When Na2Mg2IO6 (space group C2/m) is calculated with r2SCAN, the electronic density of states N(E_F) with SO coupling is 0.03 per eV per atom.